Calculated properties

AlBN$_{2}$ (Cm, No. 8)
functional: r²SCAN+rVV10
cell volume: 71.43 Å³
number of atoms in the cell: 8

CaBe2As2 (P-3m1)
functional: r²SCAN
cell volume (Z = 1): 88.59 Å³

Ca2Mg2PAsI2 (P2/m)
functional: LDA
cell volume: 208.9 Å³
number of formula units Z: 1
volume per atom: 26.12 Å³

HfTi2NbN4 (P2/m)
functional: AM05
cell volume (8 atoms): 81.27 Å³
volume per atom: 10.16 Å³

Ruddlesden-Popper ZrBa$_{2}$O$_{4}$ (I4/mmm, No. 139)
functional: GGA-PBEsol
cell volume: 234.9 Å³
number of atoms in the cell: 14

KCu4S3 (P4/mmm)
functional: r²SCAN
cell volume: 138.3 Å³
number of atoms in the cell: 8

ScBi$_{3}$S$_{6}$ (R-3, No. 148)
functional: r²SCAN+rVV10
cell volume (hexagonal axes, 60 atoms): 1563 Å³

Y2Ti2Ga2B (C2/m)
functional: GGA-PBEsol
cell volume (Z = 2): 272.2 Å³

Y$_{4}$C$_{2}$Te (R-3m, No. 166)
functional: GGA-PBEsol
cell volume (hexagonal axes): 468.1 Å³
number of formula units Z: 3
volume per atom: 22.29 Å³

Pt$_{4}$Pd$_{3}$V$_{2}$ (C2/m, No. 12)
functional: r²SCAN
cell volume (18 atoms): 263.3 Å³

ZrZn$_{3}$S$_{5}$ (C2/m, No. 12)
functional: r²SCAN+rVV10
cell volume: 751.0 Å³
number of atoms in the cell: 36

Ta3HfC4 (Pm-3m)
functional: GGA-PBE
cell volume (8 atoms): 92.25 Å³